Computed values

| Compound | Space group | System | Functional | Mean NN distance [Å] | Height difference between the highest and lowest nuclei in the film [Å] | Shortest interatomic contact [Å] |
|---|---|---|---|---|---|---|
| (100)-oriented tetragonal SnGaAu4Sb2 surface | I4/mmm, tetragonal | 14.0 Å film | DFT-r2SCAN | 2.731 | 11.47 | 2.644 |